Simulation summary

| crystal | space group | method | result |
|---|---|---|---|
| Ti2TaCo | P4/mmm | r2SCAN+rVV10 | cell volume V 61.24 Å³; number of atoms in the cell 4; volume per atom 15.31 Å³ |
| MgZn2N2 | P-3m1 | r²SCAN | cell volume V 54.30 Å³; number of atoms in the cell 5; volume per atom 10.86 Å³ |
| ZrF4 | I-42m | r²SCAN | cell volume V (10 atoms) 110.6 Å³ |
| GeHf5N8 | I-4 | PET-OMat-S (machine-learned potential) | cell volume V 412.8 Å³; number of atoms in the cell 28 |
| PtGe3 | R-3m | r²SCAN | cell volume V (hexagonal axes, Z = 36) 2854 Å³ |
| Cd4SeTe3 | I-42m | GGA-PBEsol | cell volume V (16 atoms) 516.9 Å³; volume per atom 32.30 Å³ |
| MnBe4Al | F-43m | r²SCAN | cell volume V (Z = 4) 229.4 Å³; volume per atom 9.560 Å³ |
| shandite-type Ni3Sn2S2 | R-3m | r2SCAN+rVV10 | cell volume V (hexagonal axes, Z = 3) 336.2 Å³ |